HgKSb in No. 194
functional: r2SCAN+rVV10
cell volume (6 atoms): 200.3 Å³
volume per atom: 33.39 Å³

Cu$_{2}$Pd$_{3}$Ge in No. 65
functional: SOGGA
cell volume: 159.5 Å³
number of atoms in the cell: 12
volume per atom: 13.29 Å³

In$_{2}$Sc$_{3}$LuF$_{14}$ in No. 44
functional: GGA-PBEsol
cell volume (40 atoms): 587.9 Å³
volume per atom: 14.70 Å³

Sn$_{2}$MnBa$_{3}$O$_{9}$ in No. 164
functional: r2SCAN+U
cell volume: 200.1 Å³
number of atoms in the cell: 15

Rh$_{2}$YMgGe$_{2}$ in No. 164
functional: MACE-MPA-0 (machine-learned potential)
cell volume: 107.6 Å³
number of atoms in the cell: 6

FeY$_{4}$Sb in No. 15
functional: r²SCAN
cell volume (Z = 4): 663.4 Å³

GaAl$_{3}$Te$_{4}$ in No. 121
functional: GGA-PBEsol
cell volume: 415.4 Å³
number of formula units Z: 2

TeSe$_{2}$ in No. 5
functional: r²SCAN
cell volume: 186.5 Å³
number of formula units Z: 2

SnRh$_{5}$ in No. 65
functional: GGA-PBEsol
cell volume (Z = 2): 173.0 Å³

Nb$_{7}$ZrN$_{8}$ in No. 47
functional: GGA-PBEsol
cell volume: 170.3 Å³
number of formula units Z: 1

TaFeBa$_{2}$O$_{6}$ in No. 123
functional: SevenNet-0 (machine-learned potential)
remark: not the ground state
cell volume (10 atoms): 139.2 Å³

PdK$_{2}$Cl$_{6}$ in No. 225
functional: HSE
cell volume: 965.9 Å³
number of atoms in the cell: 36
volume per atom: 26.83 Å³

RuLa$_{2}$ in No. 62
functional: r²SCAN
cell volume: 334.9 Å³
number of atoms in the cell: 12
volume per atom: 27.91 Å³

Mo$_{2}$Zr$_{3}$TiC$_{3}$ in No. 156
functional: optPBE-vdW
cell volume: 134.6 Å³
number of atoms in the cell: 9

Sr3GeTe4 in Pmn21
functional: r2SCAN+rVV10
cell volume: 570.9 Å³
number of atoms in the cell: 16

Pd$_{2}$SeS$_{3}$ in No. 7
functional: rev-vdW-DF2
cell volume: 234.4 Å³
number of formula units Z: 2